DFT results

PET-MAD-S 1.6 (machine-learned potential) gives RbLiHgTe$_2$ [I$\bar{4}$m2] a unit-cell volume of 325.4 Å³ and a number of formula units Z of 2.
r²SCAN+rVV10 gives alpha-SeO$_2$ a unit-cell volume of 347.5 Å³, a number of atoms in the cell of 24 and a volume per atom of 14.48 Å³.